Calculated properties

r²SCAN+rVV10 predicts that BaNpSe3 (Pnma) has a total magnetic moment per atom of 0.00 Bohr magnetons per atom.
r²SCAN+rVV10 gives monoclinic Pu₂ScLi₃Te₆ (C2/m) a total magnetic moment per atom of 0.00 Bohr magnetons per atom.
r2SCAN gives trigonal RhBiGeO₆ (P3̄1c) a total magnetic moment per atom of 0.00 Bohr magnetons per atom.
r²SCAN+D4 gives orthorhombic ZrSe₅ (Cmcm) a total magnetic moment per atom of 0.00 Bohr magnetons per atom.